r2SCAN, quasi-harmonic to first order, at constant pressure, with the electrons' part, if any predicts that Ta3BC2 in Cmcm has a r2SCAN-calculated heat capacity Cp at 300 K of 111.6 J/(mol K).